DFT results

NiCoRhO4 in P4122, at 300 K; r2SCAN+U; Λ_median of heat-carrying phonons 110 nm; median speed of heat-carrying phonons 3.2 km/s; median lifetime of heat-carrying phonons 29 ps